* CrMo₅Ti₂N₈ (space group P3m1), boron substitutional on nitrogen (site 4 of 8), 12.5% B: DFT (PBEsol) density of states within about 0.4 eV of the Fermi level 0.461 states/eV per atom, net spin moment of the cell 0.000 μB, largest spin moment on one atom 0.000 μB
* Ni₃Ge(100) surface (space group I4/mmm), 9.0 Å film: WC density of states within about 0.2 eV of the Fermi level 0.959 states/eV per atom
* CsPN2 (space group Fd-3m): DFT (PBEsol) lowest optical phonon at the zone centre (negative if imaginary) 142.7 cm⁻¹, mean electronic relative permittivity 5.412, long-wavelength refractive index (mean over directions) 2.326, birefringence (extraordinary less ordinary index) 0.000
* Ba2Pt3NbO12 (space group C2): r2SCAN meta-GGA magnetisation 0.13 T, spin polarisation at Fermi level -99 %
* Au₂Cu₅Ge (space group I4/mmm): r2SCAN meta-GGA interband ε2 (0.5 eV) 69, interband ε2 (0.75 eV) 40, interband ε2 (1 eV) 22, interband ε2 (1.25 eV) 15, interband ε2 (1.5 eV) 19, interband ε2 (2 eV) 11
* CuPdSi (space group P4/nmm): r2SCAN meta-GGA reflectance (450 nm) 50 %, reflectance (550 nm) 51 %, reflectance (633 nm) 63 %, reflectance (650 nm) 64 %
* VRbBr₆ (space group C2/m): DFT (PBEsol) density 3.966 g/cm³, mean distance to the nearest neighbour 2.557 Å, lattice constant a 10.22 Å, lattice constant b 7.195 Å, lattice constant c 8.652 Å, β of the conventional cell 125.9 °
* Mn6FePt (space group P4/mmm): r2SCAN meta-GGA formation energy -0.20 eV/atom
* PtTi₃Se₈ (space group P3̄m1), on the lattice of Hf3PtSe8: HISS theoretical smallest direct gap 0.978 eV
* CdZnSi2P4 (space group I-4), Ag on Zn's site: the study of a defect (r2SCAN, against HSE06's band edges) defect's formation energy in mid-gap, under the growth that favours it 0.19 eV, defect's formation energy in mid-gap on its cheapest site, under the growth that favours it 0.19 eV
* RaGdFe2O5 (space group P4/mmm): r2SCAN+U magnetic moment 0.00 μB/atom
* NpCdK₂Se₄ (space group P2/m): r2SCAN+rVV10 shifted to the HSE06 gap refractive index at long wavelengths 2.38, electronic permittivity 5.67, refractive index at 589 nm 2.67, birefringence at long wavelengths 0.196, birefringence at 589 nm 0.370, onset of direct absorption at 1 per μm 2.09 eV